| compound | space group | method | result | experiment |
|---|---|---|---|---|
| silver antimony diselenide | R-3m, rhombohedral | r2SCAN | density 6.75 g/cc; energy above the convex hull of competing phases 31 meV atom⁻¹; E_coh per atom 2.83 eV per atom; DOS at E_F 0.01 per eV per atom | density = 6.6 g/cm³ (rhombohedral) |
| monoclinic bismuth scandium oxide | - | r2SCAN | density 7.28 g/cc; energy above the convex hull of competing phases 25 meV atom⁻¹; E_coh per atom 5.51 eV per atom | - |